Cu2GaBS4 in I-4 by DFT (r2SCAN) => G-modulus 50.2 GPa, Young's modulus 129 GPa, Poisson ratio (ν) 0.29, ρ_calc 4.29 g/cm³, B 101 GPa, universal anisotropy 0.59
SrAu2InGa in I-4m2 by DFT (r2SCAN) => G-modulus 19.0 GPa, Young's modulus 52.2 GPa, Poisson ratio (ν) 0.38, ρ_calc 9.48 g/cm³, B 69.5 GPa, universal anisotropy 0.48
ZnSc4Se3 in Cmmm by DFT (r2SCAN) => G-modulus 45.9 GPa, Young's modulus 116 GPa, Poisson ratio (ν) 0.26, ρ_calc 4.90 g/cm³, B 79.7 GPa, universal anisotropy 0.93
CH4N3Rb in Pnma by r2SCAN+rVV10 => G-modulus 13.6 GPa, Young's modulus 35.2 GPa, Poisson ratio (ν) 0.29, ρ_calc 2.69 g/cm³, B 28.3 GPa, universal anisotropy 1.2
CaPdPtGa5 in Imm2 by DFT (r2SCAN) => G-modulus 35.4 GPa, Young's modulus 93.9 GPa, Poisson ratio (ν) 0.33, ρ_calc 7.92 g/cm³, B 88.5 GPa, universal anisotropy 0.26
CsCuSc2S4 in P2/m by r2SCAN+rVV10 => G-modulus 37 GPa, Young's modulus 93 GPa
Zr3Nb2Ge3 in P63/mcm by DFT (r2SCAN) => G-modulus 73.0 GPa, Young's modulus 188 GPa, Poisson ratio (ν) 0.29, ρ_calc 7.56 g/cm³, B 148 GPa, universal anisotropy 0.62
Li2Ca in Fd-3m by DFT (r2SCAN) => G-modulus 3.8 GPa, Young's modulus 10.7 GPa, Poisson ratio (ν) 0.39, ρ_calc 1.05 g/cm³, B 15.7 GPa, universal anisotropy 0.16
MnNi3Al4 in R-3m by DFT (r2SCAN) => G-modulus 69 GPa, Young's modulus 176 GPa
Na3Ca3GaP4 in P63mc by DFT (r2SCAN) => G-modulus 26.3 GPa, Young's modulus 65.9 GPa, Poisson ratio (ν) 0.26, ρ_calc 2.50 g/cm³, B 44.9 GPa, universal anisotropy 0.10 [observed: Na3Ca3GaP4 (phase not stated): density 2.48 g/cm³ (200 K, hexagonal, X-ray density)]
Sc4Ti20N13 in C2/m by DFT (r2SCAN) => G-modulus 128 GPa, Young's modulus 317 GPa
Zr3HgO in Cmcm by DFT (r2SCAN) => G-modulus 69 GPa, Young's modulus 178 GPa
BaCoO2 in P3121 by r2SCAN+U => G-modulus 31.6 GPa, Young's modulus 84.9 GPa, Poisson ratio (ν) 0.34, ρ_calc 5.63 g/cm³, B 90.7 GPa, universal anisotropy 0.08
Mg2RhPt in P4/mmm by DFT (r2SCAN) => G-modulus 59.9 GPa, Young's modulus 156 GPa, Poisson ratio (ν) 0.30, ρ_calc 9.58 g/cm³, B 132 GPa, universal anisotropy 1.3
cobalt digermanide in Cmce by DFT (r2SCAN) => G-modulus 77 GPa, Young's modulus 197 GPa
CoVSe4 in Cm by r2SCAN+rVV10 => G-modulus 24.6 GPa, Young's modulus 62.8 GPa, Poisson ratio (ν) 0.28, ρ_calc 6.11 g/cm³, B 36.4 GPa, universal anisotropy 5.4